First-principles data

1. K4CeY3Te8 (R-3m): r2SCAN+rVV10 mean Bader basin volume (K) 22.3 Å³, mean Bader basin volume (Ce) 22.6 Å³, mean Bader basin volume (Y) 16.7 Å³, mean Bader basin volume (Te) 51.1 Å³
2. Pd12PtCu3 (P4/mmm): DFT-r2SCAN mean Bader basin volume (Pd) 15.0 Å³, mean Bader basin volume (Pt) 16.7 Å³, mean Bader basin volume (Cu) 11.2 Å³
3. (NH4)3Ta2(NH)3Cl7 (Cmcm): r2SCAN+rVV10 mean Bader basin volume (Ta) 10.4 Å³, mean Bader basin volume (N) 15.5 Å³, mean Bader basin volume (H) 3.5 Å³, mean Bader basin volume (Cl) 33.0 Å³
4. NdPtGe2 (Immm): DFT-r2SCAN mean Bader basin volume (Nd) 19.6 Å³, mean Bader basin volume (Pt) 23.0 Å³, mean Bader basin volume (Ge) 19.1 Å³
5. Cd2GeBr6 (P-31m): r2SCAN+rVV10 mean Bader basin volume (Cd) 16.9 Å³, mean Bader basin volume (Ge) 17.5 Å³, mean Bader basin volume (Br) 34.7 Å³
6. Ag2Au8Sn (C2/m): DFT-r2SCAN mean Bader basin volume (Ag) 15.6 Å³, mean Bader basin volume (Au) 18.7 Å³, mean Bader basin volume (Sn) 16.7 Å³
7. Ag3GaBr2F6 (C2/m): DFT-r2SCAN mean Bader basin volume (Ag) 17.0 Å³, mean Bader basin volume (Ga) 6.6 Å³, mean Bader basin volume (Br) 26.8 Å³, mean Bader basin volume (F) 14.2 Å³
8. Ca2Cu4Ga3 (Cmce): DFT-r2SCAN mean Bader basin volume (Ca) 13.4 Å³, mean Bader basin volume (Cu) 17.1 Å³, mean Bader basin volume (Ga) 18.9 Å³
9. Ca2Pt4InSn3 (P-4m2): DFT-r2SCAN mean Bader basin volume (Ca) 14.9 Å³, mean Bader basin volume (Pt) 27.5 Å³, mean Bader basin volume (In) 19.6 Å³, mean Bader basin volume (Sn) 21.1 Å³
10. KRaEuWO6 (F-43m): DFT-r2SCAN mean Bader basin volume (K) 17.9 Å³, mean Bader basin volume (Ra) 25.5 Å³, mean Bader basin volume (Eu) 14.7 Å³, mean Bader basin volume (W) 8.6 Å³, mean Bader basin volume (O) 14.2 Å³
11. Ca2NpVO6 (P2_1/c): r2SCAN+U mean Bader basin volume (Ca) 11.7 Å³, mean Bader basin volume (Np) 14.8 Å³, mean Bader basin volume (V) 7.9 Å³, mean Bader basin volume (O) 13.4 Å³
12. CeVO4F (C2/m): DFT-r2SCAN mean Bader basin volume (Ce) 14.9 Å³, mean Bader basin volume (V) 7.7 Å³, mean Bader basin volume (O) 16.2 Å³, mean Bader basin volume (F) 15.6 Å³
13. CaLaCu (I4mm): r2SCAN+rVV10 mean Bader basin volume (Ca) 18.6 Å³, mean Bader basin volume (La) 36.4 Å³, mean Bader basin volume (Cu) 31.2 Å³
14. La4Fe3IrSi4 (P-4m2): DFT-r2SCAN mean Bader basin volume (La) 25.6 Å³, mean Bader basin volume (Fe) 13.5 Å³, mean Bader basin volume (Ir) 22.1 Å³, mean Bader basin volume (Si) 21.0 Å³
15. Y3Ni4Si4 (Immm): DFT-r2SCAN mean Bader basin volume (Y) 14.1 Å³, mean Bader basin volume (Ni) 14.4 Å³, mean Bader basin volume (Si) 18.7 Å³
16. C8H14N4O4 (P-1): r2SCAN+rVV10 mean Bader basin volume (C) 8.3 Å³, mean Bader basin volume (H) 4.2 Å³, mean Bader basin volume (O) 17.3 Å³, mean Bader basin volume (N) 15.0 Å³
17. SrAs2 (Pnma): r2SCAN+rVV10 mean Bader basin volume (Sr) 19.1 Å³, mean Bader basin volume (As) 28.8 Å³
18. Sc6NiPt5 (Cmmm): DFT-r2SCAN mean Bader basin volume (Sc) 10.2 Å³, mean Bader basin volume (Ni) 19.0 Å³, mean Bader basin volume (Pt) 25.8 Å³
19. Zr4TiIn3 (I4/mmm): DFT-r2SCAN mean Bader basin volume (Zr) 19.2 Å³, mean Bader basin volume (Ti) 16.5 Å³, mean Bader basin volume (In) 26.6 Å³
20. YAg3Al2 (Cmmm): DFT-r2SCAN mean Bader basin volume (Y) 17.0 Å³, mean Bader basin volume (Ag) 22.7 Å³, mean Bader basin volume (Al) 14.4 Å³
21. Rb3K2ReO6 (C2/m): DFT-r2SCAN mean Bader basin volume (Rb) 24.8 Å³, mean Bader basin volume (K) 18.6 Å³, mean Bader basin volume (Re) 8.9 Å³, mean Bader basin volume (O) 15.3 Å³
22. Sc8GaC4 (I4/m): DFT-r2SCAN mean Bader basin volume (Sc) 12.8 Å³, mean Bader basin volume (Ga) 41.0 Å³, mean Bader basin volume (C) 19.5 Å³
23. LaIrIn5 (P4/mmm): DFT-r2SCAN mean Bader basin volume (La) 22.9 Å³, mean Bader basin volume (Ir) 25.2 Å³, mean Bader basin volume (In) 24.3 Å³
24. BaPd4In2 (I4/mcm): DFT-r2SCAN mean Bader basin volume (Ba) 26.1 Å³, mean Bader basin volume (Pd) 20.2 Å³, mean Bader basin volume (In) 19.9 Å³